DFT results

Task: estimate the r2SCAN result for the 99Ru Mössbauer spectrum of AgRu$_{5}$Sc$_{6}$ [No. 71].
Answer: ⟨δ⟩ relative to Ru metal -0.12 mm/s

Task: estimate the r2SCAN result for the 99Ru Mössbauer spectrum of Ru$_{3}$VTa$_{2}$ [No. 51].
Answer: ⟨δ⟩ relative to Ru metal 0.03 mm/s